DFT results

BCa₂Pt₆Si (space group R3̄m) was studied in r2SCAN, where its second-order elastic constant C11 equals 241 GPa, its second-order elastic constant C12 equals 99.8 GPa, its second-order elastic constant C13 equals 136 GPa, its second-order elastic constant C33 equals 214 GPa, its second-order elastic constant C44 equals 57.8 GPa and its second-order elastic constant C14 equals -22.9 GPa.
Within r2SCAN, a (101̄2)-oriented surface of InRu₃V₂ (space group P3̄m1) is found to have a surface energy γ of 2.0 J m-2.